Calculated properties

We ran DFT (r2SCAN) on Ag8Pd (P-3m1) and found that its unit-cell volume is 153.0 Å³, its number of formula units Z is 1 and its volume per atom is 17.00 Å³.
When Ba2TiSnO6 (Fm-3m) is calculated with DFT-LDA, the unit-cell volume is 516.7 Å³ and the number of formula units Z is 4.
When ZnCr5Se8 (F-43m) is calculated with DFT (r2SCAN), the unit-cell volume (Z = 4) is 1182 Å³.
When Ga2AlAs3 (C222_1) is calculated with PBE+D3(BJ), the unit-cell volume is 552.4 Å³ and the number of atoms in the cell is 24.
We ran HSE03 on CdSnGe2As4 (I-4) and found that its unit-cell volume is 432.4 Å³ and its number of atoms in the cell is 16.
When Cu3Zn2S4 (Pm) is calculated with DFT (PBEsol), the unit-cell volume is 310.0 Å³ and the number of atoms in the cell is 18.
When GdCo12B6 (R-3m) is calculated with DFT (r2SCAN), the unit-cell volume (hexagonal axes) is 558.0 Å³ and the number of atoms in the cell is 57.
We ran DFT-LDA on SrO (Pm-3m) and found that its unit-cell volume is 28.02 Å³ and its number of atoms in the cell is 2.
We ran hybrid DFT (HSE06) on Rh2RuAl4 (R3m) and found that its unit-cell volume (hexagonal axes, 21 atoms) is 301.6 Å³.
We ran r²SCAN+rVV10 on Au2SiTe3 (Imm2) and found that its unit-cell volume is 349.4 Å³ and its number of formula units Z is 2.
When HfO2 (P3_121) is calculated with DFT (PBEsol), the unit-cell volume is 218.4 Å³, the number of formula units Z is 3 and the volume per atom is 24.26 Å³.
When Ba2MgCd2 (Immm) is calculated with r²SCAN+rVV10, the unit-cell volume is 354.3 Å³ and the number of atoms in the cell is 10.
When MgZn3Ge4As8 (P1) is calculated with DFT (r2SCAN), the unit-cell volume (16 atoms) is 369.3 Å³.
When diamond-cubic Ge (Fd-3m) is calculated with DFT-LDA, the unit-cell volume (8 atoms) is 178.6 Å³.
We ran DFT (PBEsol) on Ca2GeSiN4 (I-4) and found that its unit-cell volume (16 atoms) is 198.9 Å³.
We ran BLYP on LuFe2O4 (R-3m) and found that its unit-cell volume (hexagonal axes) is 266.3 Å³, its number of formula units Z is 3 and its volume per atom is 12.68 Å³.
We ran HSE06+D3 on (C3AsN3F8)3(C3AsN3IF7) (P1) and found that its unit-cell volume is 862.8 Å³ and its number of atoms in the cell is 60.
We ran rev-vdW-DF2 on Ag (Fm-3m) and found that its unit-cell volume (4 atoms) is 69.20 Å³.
When Y2Pd12BiSb (I4/mmm) is calculated with DFT (PBEsol), the unit-cell volume (32 atoms) is 526.9 Å³ and the volume per atom is 16.47 Å³.
We ran DFT-LDA on 2H ε-GaSe and found that its unit-cell volume is 187.6 Å³ and its number of atoms in the cell is 8.
When Fe3Ru4Si (I4/mmm) is calculated with hybrid DFT (HSE06), the unit-cell volume is 206.5 Å³, the number of formula units Z is 2 and the volume per atom is 12.91 Å³.
When AsS (F-43m) is calculated with rev-vdW-DF2, the unit-cell volume is 208.4 Å³ and the number of formula units Z is 4.
We ran DFT (PBEsol) on Zr2NiGa3 (R-3m) and found that its unit-cell volume (hexagonal axes, 18 atoms) is 284.5 Å³.
We ran SevenNet-l3i5 (machine-learned potential) on MgMo2Rh3 (P4/mmm) and found that its unit-cell volume (6 atoms) is 91.18 Å³ and its volume per atom is 15.20 Å³.
When ZrSi4C5 (R3m) is calculated with PET-OMat-S (machine-learned potential), the unit-cell volume (hexagonal axes, 30 atoms) is 349.4 Å³.
When MgHfPd (P4/nmm) is calculated with DFT (r2SCAN), the unit-cell volume is 110.6 Å³ and the number of formula units Z is 2.
When LaSc2Ga3 (P4/mmm) is calculated with vdW-DF-cx, the unit-cell volume (6 atoms) is 124.8 Å³ and the volume per atom is 20.79 Å³.
We ran DFT (r2SCAN) on Mg5Au4Al4 (I4/m) and found that its unit-cell volume is 477.1 Å³ and its number of atoms in the cell is 26.
We ran HISS on Ca2RuNiGe2 (P-4m2) and found that its unit-cell volume is 117.1 Å³ and its number of formula units Z is 1.
We ran DFT-LDA on Mg2CdZnSe4 (Cm) and found that its unit-cell volume (16 atoms) is 399.0 Å³.
We ran SevenNet-0 (machine-learned potential) on ST12 C and found that its unit-cell volume (12 atoms) is 70.10 Å³.
We ran DFT (PBEsol) on RbY(TeO3)2 (Pnma) and found that its unit-cell volume (40 atoms) is 710.8 Å³.